MoWAl (Cmcm) by PET-OMat-S (machine-learned potential) => unit-cell volume (12 atoms) 188.1 Å³, volume per atom 15.67 Å³
Y8Sc18VN27 (C2/m) by r2SCANh => unit-cell volume 1320 Å³, number of atoms in the cell 108, volume per atom 12.22 Å³
Be4CdTe5 (P3m1) by SevenNet-0 (machine-learned potential) => unit-cell volume (20 atoms) 500.2 Å³
NaScCdH6 (P-6) by DFT (PBEsol) => unit-cell volume 87.03 Å³, number of formula units Z 1
SrBi2NiSe5 (P4/mbm) by r2SCAN meta-GGA => unit-cell volume 507.2 Å³, number of formula units Z 2
SrMg6Y (P4/mmm) by DFT (PBEsol) => unit-cell volume (8 atoms) 215.4 Å³, volume per atom 26.93 Å³
BeMnI (P-3m1) by r2SCAN+rVV10 => unit-cell volume (6 atoms) 121.5 Å³
K2PdS2 (Immm) by r2SCAN meta-GGA => unit-cell volume (Z = 2) 241.8 Å³
Sr2PbSnO6 (I4/m) by DFT (PBEsol) => unit-cell volume 278.6 Å³, number of formula units Z 2
Pb3SnTe2S2 (P4/mmm) by MACE-MPA-0 (machine-learned potential) => unit-cell volume 248.8 Å³, number of atoms in the cell 8
Ca4PSbO (I4mm) by r2SCAN meta-GGA => unit-cell volume (14 atoms) 336.2 Å³
Pt3Cu5 (Cmmm) by DFT (PBEsol) => unit-cell volume (16 atoms) 205.6 Å³
zincblende boron nitride by PET-OMAD-S (machine-learned potential) => unit-cell volume 46.85 Å³, number of formula units Z 4, volume per atom 5.856 Å³
2H-zinc sulphide by vdW-DF2 => unit-cell volume (Z = 2) 86.76 Å³
Y4TiP5 (I4/m) by r2SCAN meta-GGA => unit-cell volume (20 atoms) 425.5 Å³, volume per atom 21.27 Å³
titanium dioxide(B) (C2/m) by DFT (PBEsol) => unit-cell volume 285.0 Å³, number of atoms in the cell 24